1. monoclinic Mn3PdS6 (#12): DFT-r2SCAN (remark: the magnetic order is undecided) total magnetic moment per formula unit 0.00 μB